First-principles data

With r2SCAN with HSE06 band edges, we obtain for a vacant O site in CaAlTaO₅ in #15 (site (0.19, 0.44, 0.91), multiplicity 8, Wyckoff letter f) a zero phonon line (hole capture at charge 0) of 3.78 eV, a relaxation energy (hole capture at charge 0) of 1.34 eV, a mean phonon energy (hole capture at charge 0) of 64 meV, a lower bound on the Huang Rhys factor (hole capture at charge 0) of 21.0, a classical barrier to nonradiative capture (hole capture at charge 0) of 1.10 eV and an emission peak if radiative (hole capture at charge 0) of 2.43 eV.

Calculations on Pr₃AsS₅Cl₂ in #9 (at a temperature of 300 K) with DFT (r2SCAN) yield a cubic forces at classical thermal displacements percent of harmonic of 18, a four phonon percent of heat carrying phonons scattering of 13 and a tunnelling percent of conductivity of 19.

Calculations on the (110) surface of Rh₄Co in #87 (t_film = 8.3 Å) with vdW-DF-C09 yield a magnetic moment of 0.50 μB/atom.

Calculations on SrAg₂GaSn in #107 with DFT (r2SCAN) yield a colour CIELAB (L*) of 78, a colour CIELAB (a*) of 4, a colour CIELAB (b*) of 4 and a colour CIELAB (C*) of 5.

With r2SCAN+rVV10, we obtain for Cu₅O₄F in #1 a density of 6.16 g/cm³, an energy above competing phases of 34 meV/atom and a cohesive energy of 4.18 eV/atom.

With DFT (r2SCAN), we obtain for Na4CrRh3S8 in R-3m a distance to the next valence band of its spin of 0.02 eV.

With DFT (r2SCAN), we obtain for a neutral In-on-Ag antisite in AgIn in P6/mmm (36-atom cell, In-rich) (remark: doubtful) a formation energy of 0.41 eV.

Calculations on AgWAsO₆ in #163 with DFT (r2SCAN) yield an electrons per atom (filled shells, Ag 4d) of 9.9, a band centre from the valence band top (filled shells, Ag 4d) of -1.21 eV, an electrons per atom (filled shells, W 5d) of 3.0, a band centre from the valence band top (filled shells, W 5d) of -5.65 eV, an electrons per atom (filled shells, As 4s) of 0.7 and a band centre from the valence band top (filled shells, As 4s) of -10.61 eV.

With DFT (r2SCAN), we obtain for SrNi₃Cu₉ in #12 a width of hyperbolic range of 0.00 eV and a mean interband ε2 from 800 to 2500 nm of 42.

With HSE06 + SOC, we obtain for electrons in Cu₆TaVS₈ in #115 a highest power factor over relaxation time (300 K) of 5.6 ×10¹⁰ W/(m K² s), a highest power factor over relaxation time (600 K) of 12 ×10¹⁰ W/(m K² s) and a highest power factor over relaxation time (900 K) of 14 ×10¹⁰ W/(m K² s).

With r2SCAN with HSE06 band edges, we obtain for O-site F in BaHf(BO₃)₂ in #167 (defect formation energy minimized over growth conditions) (remark: further charges may be stable) a formation energy with Fermi level at valence band top (charge +1) of -2.69 eV, a formation energy with Fermi level at valence band top (charge 0) of 2.48 eV and a formation energy with Fermi level at valence band top (charge -1) of 6.85 eV.

With DFT (r2SCAN), we obtain for MnAu₄In in #123 a states at the Fermi level of 0.29 per eV per atom.

With r2SCAN+U, we obtain for Ba2MnNbO6 in Pnma a nearest neighbours (Nb–O) of 1.92 Å, a nearest neighbours (Mn–O) of 1.95 Å and a nearest neighbours (Ba–O) of 2.78 Å.

Calculations on SrAg₂P₄O₁₂ in #125 with DFT (r2SCAN) yield a highest phonon frequency of 1334 cm-1, a highest longitudinal phonon frequency at gamma of 1332 cm-1, a mean phonon frequency of 473 cm-1, a Debye temperature of the mean phonon frequency of 908 K, a widest phonon gap of 82 cm-1 and a zero point energy of 88.0 meV/atom.

Calculations on PbSnSSe in #160 with DFT-PBEsol yield a formation energy of -0.50 eV/atom.

With r2SCAN+rVV10, we obtain for TlAgSr₂I₆ in #146 a mean Bader charge (Tl) of 0.56 e, a mean Bader charge (Ag) of 0.42 e, a mean Bader charge (Sr) of 1.55 e and a mean Bader charge (I) of -0.68 e.

Calculations on CuAlSn₂O₆ in #7 with r2SCAN+rVV10 yield a density of 5.65 g/cm³, an energy above competing phases of 93 meV/atom, a cohesive energy of 5.20 eV/atom and a states at Fermi level of 0.08 per eV per atom.

With DFT (r2SCAN), we obtain for a random alloy of Cu₂Cd₀.₇₅Zn₀.₂₅GeSe₄ in #121 a formation energy of -0.42 eV/atom.

With DFT-PBEsol, we obtain for V₅Ir₄Pt in #123 a lowest optical phonon at the zone centre (negative if imaginary) of 55.35 cm⁻¹.

Calculations on LaRh₂Zn₃ in #191 with DFT (r2SCAN) yield a lowest optical phonon at the zone centre (negative if imaginary) of 85.60 cm⁻¹.

With HISS, we obtain for a neutral vacant N site (site 3 of 4) in ZnAl₄GeN₆ in #8 (36-atom simulation cell) a computed widest gap near the Fermi level of 2.170 eV, a computed gap between filled and empty levels of 1.450 eV, a net spin moment of the cell of 1 μB and a largest spin moment on one atom of 0.100 μB.

Calculations on NaAsF₆ in #148 with WC yield a lowest optical phonon at the zone centre (negative if imaginary) of 105.8 cm⁻¹.

With DFT (r2SCAN), we obtain for Cu₆OF₁₁ in #38 a formation energy of -1.67 eV/atom.

Calculations on La₃IrO₇ in #63 with DFT (r2SCAN) yield a density of 7.50 g/cm³.

Calculations on TlBiNiCl6 in P312 with r2SCAN+U+rVV10 yield a volume of 29.2 Å³/atom.

With r2SCAN+U+rVV10, we obtain for V₂Te₂O₇F₂ in #2 a vibrational free energy (50 K) of 68 meV/atom, a vibrational free energy (100 K) of 66 meV/atom, a vibrational free energy (200 K) of 56 meV/atom, a vibrational free energy (298 K) of 38 meV/atom, a vibrational free energy (600 K) of -51 meV/atom and a vibrational free energy (1000 K) of -225 meV/atom.

With DFT (r2SCAN), we obtain for Mg14AgIn in P4/mmm (remark: metallic, and in good metals electrons carry most of the heat) a bulk over shear modulus of 2.84, a longitudinal sound speed of 4.86 km/s, a transverse sound speed of 2.38 km/s, a mean sound speed of 2.67 km/s, a Debye temperature of 284 K and a minimum lattice thermal conductivity of 0.68 W/(m K).

Calculations on KPbP in P63mc with r2SCAN+rVV10 yield a formation energy of -0.39 eV/atom.

With r2SCAN+rVV10, we obtain for Ni₂Si(001) (Pnma) on AlSb(110) (F4̄3m) a shortest distance across of 2.39 Å and an interface dipole of 0.138 eV.

With DFT-PBEsol, we obtain for HfZr₂N₄ in #8 (remark: doubtful) a static dielectric constant of 46.2.

With DFT (r2SCAN), we obtain for Sc2Se in Pnma a volume of 20.5 Å³/atom.

Calculations on NdMnPO in P4/nmm with r2SCAN shifted to the HSE06 gap yield a refractive index at 589 nm (across c) of 3.65 and a refractive index at 589 nm (along c) of 2.99.